Simulation summary

With PBE with spin-orbit coupling, by independent particles and with the shift to HSE06's gap, at long wavelengths, we obtain for chalcopyrite AgAlTe2 (gap: HSE06, wavelength: 589, thickness: 500) a static refractive index (independent-particle approximation with spin-orbit coupling) of 2.80 and a long-wavelength birefringence in the independent-particle approximation with spin-orbit coupling of 0.030.